amorphous Ge33Te35Se32 was studied in r2SCAN+rVV10 (remark: a learned potential made the glass), where its vibrational entropy at 300 K equals 5.23 k_B per atom and its zero point energy EZP equals 24.1 meV per atom.

In–Te–Se glass (18 at.% In, 70 at.% Te and 12 at.% Se) was studied in r2SCAN+rVV10 (remark: a learned potential made the glass), where its vibrational entropy at 300 K equals 5.93 k_B per atom and its zero point energy EZP equals 17.9 meV per atom.

Within r2SCAN+rVV10, amorphous Ge5Se85Te10 (remark: a learned potential made the glass) is found to have a vibrational entropy at 300 K of 5.41 k_B per atom and a zero point energy EZP of 23.8 meV per atom.

Within r2SCAN+rVV10, Zr0.36Hf0.26Nb0.23Y0.15Ox glass (remark: a learned potential made the glass) is found to have a vibrational entropy at 300 K of 2.32 k_B per atom and a zero point energy EZP of 68.4 meV per atom.

Hf-Y-Si-O-N glass (cation ratio Hf:Y:Si = 58:33:9, N/(N+O) = 0.22) was studied in r2SCAN+rVV10 (remark: a learned potential made the glass), where its vibrational entropy at 300 K equals 2.45 k_B per atom and its zero point energy EZP equals 68.1 meV per atom.

amorphous Ti80Zr20 oxide was studied in r2SCAN+rVV10 (remark: a learned potential made the glass), where its vibrational entropy at 300 K equals 2.07 k_B per atom and its zero point energy EZP equals 73.8 meV per atom.

silicon zirconium oxide glass (Zr/(Si+Zr) = 0.24) was studied in r2SCAN+rVV10 (remark: a learned potential made the glass; the cells have voids), where its vibrational entropy at 300 K equals 1.86 k_B per atom and its zero point energy EZP equals 95.7 meV per atom.

Within r2SCAN+rVV10, CH glass (atomic ratio C:H = 78:22, mass density 2.063 g cm⁻³) (remark: a learned potential made the glass) is found to have a vibrational entropy at 300 K of 0.625 k_B per atom and a zero point energy EZP of 197 meV per atom.

Within r2SCAN+rVV10, Ge–Te–Se glass (18 at.% Ge, 44 at.% Te and 38 at.% Se) (remark: a learned potential made the glass) is found to have a vibrational entropy at 300 K of 5.46 k_B per atom and a zero point energy EZP of 22.9 meV per atom.

indium tin zinc oxide glass (In0.41Sn0.32Zn0.27O1.525) was studied in r2SCAN+rVV10 (remark: a learned potential made the glass), where its vibrational entropy at 300 K equals 2.62 k_B per atom and its zero point energy EZP equals 62.5 meV per atom.

tin indium oxide glass (Sn0.71In0.29O1.855) was studied in r2SCAN+rVV10 (remark: a learned potential made the glass), where its vibrational entropy at 300 K equals 2.43 k_B per atom and its zero point energy EZP equals 66.8 meV per atom.

Within r2SCAN+rVV10, amorphous As38Se62 (remark: a learned potential made the glass) is found to have a vibrational entropy at 300 K of 5.08 k_B per atom and a zero point energy EZP of 25.9 meV per atom.

Within DFT-r2SCAN, non-crystalline Fe–Ta–W (75 at.% Fe, 16 at.% Ta and 9 at.% W) (remark: a learned potential made the glass) is found to have a vibrational entropy at 300 K of 3.82 k_B per atom and a zero point energy EZP of 34.0 meV per atom.

Within r2SCAN+rVV10, amorphous Si90Al10 oxide (remark: a learned potential made the glass) is found to have a vibrational entropy at 300 K of 1.67 k_B per atom and a zero point energy EZP of 104 meV per atom.

Si-B-O-N glass (cation ratio Si:B = 67:33, N/(N+O) = 0.38) was studied in r2SCAN+rVV10 (remark: a learned potential made the glass), where its vibrational entropy at 300 K equals 1.38 k_B per atom and its zero point energy EZP equals 116 meV per atom.

Ge–Te–Se glass (5 at.% Ge, 75 at.% Te and 20 at.% Se) was studied in r2SCAN+rVV10 (remark: a learned potential made the glass), where its vibrational entropy at 300 K equals 6.00 k_B per atom and its zero point energy EZP equals 18.2 meV per atom.